Calculations on Te20 Ti1 Zr3 (Amm2, no. 38) with r2SCAN+rVV10 yield a cell volume V of 1608 Å³, a number of formula units Z of 2 and a volume per atom of 33.50 Å³.